Simulation summary

ordered Cs0.5Rb0.5NaS (P4mm, no. 99) | WC | harmonic mean of the directional hole effective masses: 1.237 m0 | Hill-averaged shear modulus GH: 12.23 GPa | Young's modulus E in the Hill approximation: 31.34 GPa | elastic tensor component C11: 44.92 GPa | elastic tensor component C12: 8.60 GPa
TiBaN2 (P4/nmm, no. 129), absolute temperature 600 K | r2SCAN | phonon frequency at which cumulative κ_lat reaches 50% of the total: 72 cm^-1 | phonon frequency at which cumulative κ_lat reaches 90% of the total: 454 cm^-1